First-principles data

With DFT-PBE, we obtain for Co3PbN [Pm-3m, no. 221] (remark: doubtful) a conventional cell volume (5 atoms) of 62.38 Å³.

With PET-MAD-S 1.6 (machine-learned potential), we obtain for In5N2As2Sb [Cm, no. 8] a cell volume of 465.5 Å³, a number of formula units Z of 2 and a volume per atom of 23.28 Å³.

With DFT (r2SCAN), we obtain for BeZn2Hg2Te5 [Pm, no. 6] a conventional cell volume of 600.4 Å³ and a number of atoms in the cell of 20.

Calculations on A15 V3Si [Pm-3n, no. 223] with DFT-PBEsol yield a unit cell volume of 100.4 Å³ and a number of formula units Z of 2.

With DFT (r2SCAN), we obtain for Hf2NiPd3 [P4mm] a unit-cell volume of 96.84 Å³, a number of atoms in the cell of 6 and a volume per atom of 16.14 Å³.

With DFT-PBEsol, we obtain for MgPd5Cd2 [I4/mmm, no. 139] a unit cell volume of 251.4 Å³, a number of atoms in the cell of 16 and a volume per atom of 15.71 Å³.

With DFT (r2SCAN), we obtain for tetragonal zircon BiVO4 a unit cell volume (24 atoms) of 343.7 Å³.

With DFT (r2SCAN), we obtain for SrNiF6 [R-3, no. 148] a volume of the conventional unit cell (hexagonal axes) of 321.8 Å³ and a number of atoms in the cell of 24.